Simulation summary

r2SCAN+rVV10 gives the (110) surface of Hg2ZnTeSe2 [Cmc21] a surface energy of 0.31 J/m2. DFT (r2SCAN) gives Hf3Ru3SiP2 [P-62m, hexagonal] a states at the Fermi level per eV per atom of its element (Hf 5d) of 0.58, a states at the Fermi level per eV per atom of its element (Ru 4d) of 0.52, a states at the Fermi level per eV per atom of its element (Si 3p) of 0.25 and a states at the Fermi level per eV per atom of its element (P 3p) of 0.084. HSE12 predicts that TiNi5Cu2 [I4/mmm] (-1.6% biaxial strain in the (001) plane) has a density of states within about 0.2 eV of the Fermi level of 0.235 states/eV per atom, an energy relative to the unstrained cell of 3.218 meV/atom and a mean in-plane stress, positive in tension of -2.926 GPa. r2SCAN+U gives BaVO3 [Cm, monoclinic] a bulk over shear modulus of 2.04, a longitudinal sound speed of 5.71 km/s, a transverse sound speed of 3.11 km/s, a mean sound speed of 3.47 km/s, a Debye temperature of 435 K and a minimum lattice thermal conductivity of 1.2 W/(m K). DFT (r2SCAN) predicts that WPt8(110) [I4/mmm, tetragonal] (remark: on (110), with the saddle 0.75 eV below the gas) has a barrier to splitting gaseous H2S in r2SCAN of 0.00 eV. r2SCAN shifted to the HSE06 gap predicts that Gd3CuO6 [P-1, triclinic] has a computed onset above band gap of 0.42 eV, an onset of direct absorption at 10 per μm of 2.83 eV, a direct absorption at 589 nm of 0.00 per μm and an efficiency of an ideal solar cell 0.5 μm thick by direct absorption of 9.0 %. r2SCAN with HSE06's shift gives a-S28Sb50Te22 (remark: a learned potential made the glass; this method failed a lab check: Tauc gap, between like materials) a computed Tauc gap of 0.791 eV. DFT (r2SCAN) predicts that YRh4Sn3 [R-3m, rhombohedral] has a bulk modulus of 126 GPa.